Computed values

r²SCAN run on Zr4AsTe5 (C2/m, #12) finished: cell volume V = 571.2 Å³, number of formula units Z = 2
r²SCAN run on fluorite-type PtAl2 (Fm-3m, #225) finished: unit cell volume (12 atoms) = 206.0 Å³
r²SCAN+D3(BJ) run on Cs4CuAg3O4 (Fmm2, #42) finished: volume of the conventional unit cell (48 atoms) = 1240 Å³
HSE06 run on BaMgTe2 (I-42d, #122) finished: volume of the unit cell (16 atoms) = 601.8 Å³